formula, space group, functional, remark, alloy formation enthalpy from the I4/m parent compounds Cs2AgPbCl6 and Cs2AgPbBr6 [meV/atom]
Cs2AgPbBr3Cl3, Fmm2, SevenNet-0 (machine-learned potential), doubtful: the cell and its end members may not have kept one structure, 1.380